compound  space group  theory  result
SnO  Fm-3m, cubic  rev-vdW-DF2  unit-cell volume 131.8 Å³; number of formula units Z 4; volume per atom 16.48 Å³
1T-PdS2  P-3m1, trigonal  rVV10  unit-cell volume (3 atoms) 54.76 Å³